Simulation summary

cubic SbO (space group Pm-3m) by r2SCAN -> unit cell volume (Z = 3) 99.47 Å³, volume per atom 16.58 Å³
monoclinic V2Mo3SiB2 (space group C2) by r2SCAN -> unit cell volume (32 atoms) 381.4 Å³